DFT results

r2SCAN+rVV10 predicts that monoclinic C32H28CaO14PbS4 in C2/m has an exfoliation energy of 24.6 meV/Å², an exfoliation energy of 22 meV/atom and a layer ionisation energy of 7.42 eV.